According to DFT (r2SCAN), tetragonal Zr4FeRh (I422) has a magnetic moment per formula unit of 2.22 μB.

At the DFT-PBE level, orthorhombic CuZnTeI (Pmm2) shows a magnetic moment per formula unit of 0.00 μB.

According to hybrid DFT (HSE06), tetragonal La2DyAg (I4/mmm) (remark: another spin order may be lower) has a magnetic moment per formula unit of 5.65 μB.

At the DFT-PBEsol level, rhombohedral WMo3O8 (R-3) (remark: another spin order may be lower) shows a magnetic moment per formula unit of 7.18 μB.

According to DFT-PBEsol, tetragonal LaThSe2 (P4/mmm) has a magnetic moment per formula unit of 0.00 μB.

At the r2SCAN+rVV10 level, Cu2Se3 (P63/mmc) shows a magnetic moment per formula unit of 0.00 μB.

At the DFT (r2SCAN) level, BN (Amm2) shows a magnetic moment per formula unit of 0.00 μB.

According to AM05, L12 CoPt3 has a magnetic moment per formula unit of 2.72 μB.

According to optB86b-vdW, Fe2Ga2S5 (P-3m1) (remark: not the ground state) has a magnetic moment per formula unit of 7.37 μB.

At the MS-PBEl level, cubic MnIr2Ga (Fm-3m) (remark: other calculations of this phase find no net moment) shows a magnetic moment per formula unit of 4.06 μB.

At the DFT (r2SCAN) level, orthorhombic Na2NpTeO7 (Ama2) shows a magnetic moment per formula unit of 0.00 μB.

According to LDA (VWN), Co5Ir (C2/m) has a magnetic moment per formula unit of 7.51 μB.

According to DFT (r2SCAN), tetragonal BaNb7O9 (P4/mmm) has a magnetic moment per formula unit of 0.00 μB.

At the r2SCAN+rVV10 level, tetragonal TlTaO4 (I4_1md) shows a magnetic moment per formula unit of 0.00 μB.

According to r2SCAN+D4, rhombohedral Ge2SiAs (R-3m) has a magnetic moment per formula unit of 0.00 μB.

At the DFT (r2SCAN) level, rhombohedral LaAlFe2O6 (R32) (remark: another spin order may be lower) shows a magnetic moment per formula unit of 9.75 μB.

According to r2SCANh, tetragonal BaPbTi2O6 (P4mm) has a magnetic moment per formula unit of 0.00 μB.

At the DFT (r2SCAN) level, ZrMn4Ge6 (Fmm2) shows a magnetic moment per formula unit of 0.00 μB.

At the DFT (r2SCAN) level, monoclinic LiBeSi3N5 (P2_1) shows a magnetic moment per formula unit of 0.00 μB.

According to DFT (r2SCAN), trigonal SrSbTeO6 (P-31c) has a magnetic moment per formula unit of 0.00 μB.

At the DFT (r2SCAN) level, HfOSe (P213) shows a magnetic moment per formula unit of 0.00 μB.

According to DFT-PBEsol, tetragonal CsZn2As2 (I4/mmm) has a magnetic moment per formula unit of 0.00 μB.

According to DFT (r2SCAN), monoclinic Tl2Ba2O5 (Cc) has a magnetic moment per formula unit of 0.00 μB.

At the revTPSS level, cubic NaAg2 (Fd-3m) shows a magnetic moment per formula unit of 0.00 μB.

At the hybrid DFT (HSE06) level, trigonal NiGeTeO6 (P-31c) shows a magnetic moment per formula unit of 0.00 μB.

According to DFT (r2SCAN), cubic Ho2TcAl (Fm-3m) (remark: 4f moments left out) has a magnetic moment per formula unit of 0.00 μB.

According to DFT-PBEsol, trigonal NiAgB2F8 (P-3m1) (remark: another spin order may be lower) has a magnetic moment per formula unit of 1.13 μB.

At the DFT (r2SCAN) level, hexagonal Zr5Sb4 (P6_3/mcm) shows a magnetic moment per formula unit of 0.00 μB.

At the DFT (r2SCAN) level, monoclinic LiCuP4O12 (Cc) shows a magnetic moment per formula unit of 0.00 μB.

At the rev-vdW-DF2 level, monoclinic Co2OF2 (C2/m) (remark: another spin order may be lower) shows a magnetic moment per formula unit of 6.00 μB.

At the DFT (r2SCAN) level, orthorhombic Cs3NaGe4 (Cmcm) shows a magnetic moment per formula unit of 0.00 μB.

According to DFT (r2SCAN), tetragonal TiW7 (P4/mmm) has a magnetic moment per formula unit of 0.00 μB.